DFT results

Within PET-OMat-S (machine-learned potential), YAgPb2S4 (P2/m) is found to have an atomic volume of 24.2 A^3/atom. Within r²SCAN+rVV10, tetragonal Hf3Sb (I-4, tetragonal) is found to have an atomic volume of 22.0 A^3/atom. Within HISS, monoclinic GeRu5 (P2/m, monoclinic) is found to have an atomic volume of 13.4 A^3/atom. triclinic F5Hg2 (P-1, triclinic) was studied in r2SCAN meta-GGA, where its atomic volume equals 14.0 A^3/atom. cubic InLiPtZr (F-43m, cubic) was studied in PET-OMat-S (machine-learned potential), where its atomic volume equals 17.5 A^3/atom. CuIn3Sn (C2/m) was studied in r2SCAN meta-GGA, where its atomic volume equals 23.4 A^3/atom. Within r²SCAN+rVV10, triclinic HgSb2 (P1, triclinic) (spin-restricted) is found to have an atomic volume of 31.7 A^3/atom. rhombohedral Cl6InNaSr2 (R3, rhombohedral) was studied in r²SCAN+rVV10, where its atomic volume equals 30.7 A^3/atom. Within DFT-LDA, tetragonal Co2Ge2Zr (I4/mmm, tetragonal) (biaxially strained by +0.8% in the (110) plane) is found to have an atomic volume of 13.9 A^3/atom. Within r2SCAN meta-GGA, tetragonal Ge2Hf2Ru (P4/mbm, tetragonal) is found to have an atomic volume of 17.0 A^3/atom. Within r²SCAN+rVV10, monoclinic Ge2Rb2Se5 (C2/c, monoclinic) is found to have an atomic volume of 32.1 A^3/atom. tetragonal Sc4Y5 (I4/mmm, tetragonal) was studied in r2SCAN meta-GGA, where its atomic volume equals 29.7 A^3/atom. Within r2SCAN meta-GGA, orthorhombic GeHfNb2 (Cmcm, orthorhombic) is found to have an atomic volume of 18.2 A^3/atom. tetragonal FO2Ti2 (I4/mmm, tetragonal) (spin-restricted) was studied in r2SCAN meta-GGA, where its atomic volume equals 10.3 A^3/atom. orthorhombic Co6HfSi6TaTi (Fmm2, orthorhombic) (external pressure of 10 GPa) was studied in DFT (PBEsol), where its atomic volume equals 12.1 A^3/atom. orthorhombic Ag3Co3W2 (Amm2, orthorhombic) (external pressure of 2.5 GPa) was studied in DFT (PBEsol), where its atomic volume equals 13.9 A^3/atom. Within r2SCAN meta-GGA, monoclinic Cu3GeO4 (C2/m, monoclinic) is found to have an atomic volume of 11.2 A^3/atom. Within r2SCAN meta-GGA, orthorhombic As4Hg2SiSn (Fmm2, orthorhombic) is found to have an atomic volume of 26.3 A^3/atom. rhombohedral AsLaO3 (R3m, rhombohedral) was studied in r2SCAN meta-GGA, where its atomic volume equals 20.2 A^3/atom. Within r2SCAN meta-GGA, monoclinic Ag2B2SSe3 (C2, monoclinic) is found to have an atomic volume of 18.3 A^3/atom. rhombohedral Al6Ca3O12Sr (R3m, rhombohedral) was studied in r2SCAN meta-GGA, where its atomic volume equals 16.9 A^3/atom. cubic CrIr3 (Pm-3m, cubic) was studied in DFT (PBEsol), where its atomic volume equals 13.5 A^3/atom. monoclinic C17H11NO (Pc, monoclinic) was studied in r²SCAN+rVV10, where its atomic volume equals 9.5 A^3/atom. LaGeNO2 (Pmma) was studied in r2SCAN meta-GGA, where its atomic volume equals 11.5 A^3/atom.